DFT results

We ran r2SCAN on IrPdIn2 (space group Fm-3m, No. 225) and found that its reflectance (λ = 450 nm) is 33 %, its reflectance (λ = 550 nm) is 47 %, its reflectance (λ = 633 nm) is 51 % and its reflectance (λ = 650 nm) is 51 %. When LaNi5Si3 (space group Cmcm) is calculated with r2SCAN, the reflectance (λ = 450 nm) is 46 %, the reflectance (λ = 550 nm) is 53 %, the reflectance (λ = 633 nm) is 55 % and the reflectance (λ = 650 nm) is 55 %. We ran r2SCAN on SrLaRhO4 (space group I4mm, No. 107) and found that its reflectance (λ = 450 nm) is 20 %, its reflectance (λ = 550 nm) is 23 %, its reflectance (λ = 633 nm) is 24 % and its reflectance (λ = 650 nm) is 24 %. We ran r2SCAN on SmRhZn (space group Pnma, No. 62) and found that its reflectance (λ = 450 nm) is 56 %, its reflectance (λ = 550 nm) is 56 %, its reflectance (λ = 633 nm) is 55 % and its reflectance (λ = 650 nm) is 55 %. We ran r2SCAN on Pd2RhSb (space group P4/mmm, No. 123) and found that its reflectance (λ = 450 nm) is 64 %, its reflectance (λ = 550 nm) is 61 %, its reflectance (λ = 633 nm) is 61 % and its reflectance (λ = 650 nm) is 61 %. We ran r2SCAN on Sr2NiZn3Ge4 (space group P-4m2, No. 115) and found that its reflectance (λ = 450 nm) is 51 %, its reflectance (λ = 550 nm) is 45 %, its reflectance (λ = 633 nm) is 50 % and its reflectance (λ = 650 nm) is 52 %. We ran r2SCAN on Fe2RhPd (space group P4/mmm, No. 123) and found that its reflectance (λ = 450 nm) is 57 %, its reflectance (λ = 550 nm) is 56 %, its reflectance (λ = 633 nm) is 56 % and its reflectance (λ = 650 nm) is 57 %. We ran r2SCAN on La2AgZn4In3 (space group P-4m2) and found that its reflectance (λ = 450 nm) is 50 %, its reflectance (λ = 550 nm) is 55 %, its reflectance (λ = 633 nm) is 57 % and its reflectance (λ = 650 nm) is 56 %. We ran r2SCAN on ZrZn2Ge (space group I4/mmm, No. 139) and found that its reflectance (λ = 450 nm) is 54 %, its reflectance (λ = 550 nm) is 56 %, its reflectance (λ = 633 nm) is 56 % and its reflectance (λ = 650 nm) is 56 %. When SrPd9Pt3 (space group C2/m, No. 12) is calculated with r2SCAN, the reflectance (λ = 450 nm) is 60 %, the reflectance (λ = 550 nm) is 62 %, the reflectance (λ = 633 nm) is 65 % and the reflectance (λ = 650 nm) is 66 %. We ran r2SCAN on Ca3PtSn5 (space group P-62m, No. 189) and found that its reflectance (λ = 450 nm) is 58 %, its reflectance (λ = 550 nm) is 57 %, its reflectance (λ = 633 nm) is 58 % and its reflectance (λ = 650 nm) is 58 %. We ran r2SCAN on Mg5ZrAg6 (space group Immm, No. 71) and found that its reflectance (λ = 450 nm) is 70 %, its reflectance (λ = 550 nm) is 68 %, its reflectance (λ = 633 nm) is 70 % and its reflectance (λ = 650 nm) is 70 %. We ran r2SCAN on Ag5Zn2Al2 (space group P-1, No. 2) and found that its reflectance (λ = 450 nm) is 66 %, its reflectance (λ = 550 nm) is 68 %, its reflectance (λ = 633 nm) is 69 % and its reflectance (λ = 650 nm) is 69 %. We ran r2SCAN on CaAu3In2 (space group P6/mmm, No. 191) and found that its reflectance (λ = 450 nm) is 53 %, its reflectance (λ = 550 nm) is 58 %, its reflectance (λ = 633 nm) is 65 % and its reflectance (λ = 650 nm) is 66 %. We ran r2SCAN on V2MnIr (space group F-43m, No. 216) and found that its reflectance (λ = 450 nm) is 60 %, its reflectance (λ = 550 nm) is 62 %, its reflectance (λ = 633 nm) is 60 % and its reflectance (λ = 650 nm) is 59 %. We ran r2SCAN+rVV10 on La4Ni4Bi3Sb5 (space group P-4m2, No. 115) and found that its reflectance (λ = 450 nm) is 41 %, its reflectance (λ = 550 nm) is 51 %, its reflectance (λ = 633 nm) is 44 % and its reflectance (λ = 650 nm) is 44 %. We ran r2SCAN on Sr2Cu2Ga (space group C2/c, No. 15) and found that its reflectance (λ = 450 nm) is 56 %, its reflectance (λ = 550 nm) is 64 %, its reflectance (λ = 633 nm) is 65 % and its reflectance (λ = 650 nm) is 65 %. When CaMg6In4 (space group P-6m2, No. 187) is calculated with r2SCAN, the reflectance (λ = 450 nm) is 76 %, the reflectance (λ = 550 nm) is 72 %, the reflectance (λ = 633 nm) is 69 % and the reflectance (λ = 650 nm) is 68 %. We ran r2SCAN on La4Ni3Ag (space group Pmm2) and found that its reflectance (λ = 450 nm) is 52 %, its reflectance (λ = 550 nm) is 54 %, its reflectance (λ = 633 nm) is 55 % and its reflectance (λ = 650 nm) is 55 %. When LaPdPO (space group P4/nmm, No. 129) is calculated with r2SCAN, the reflectance (λ = 450 nm) is 30 %, the reflectance (λ = 550 nm) is 34 %, the reflectance (λ = 633 nm) is 22 % and the reflectance (λ = 650 nm) is 19 %.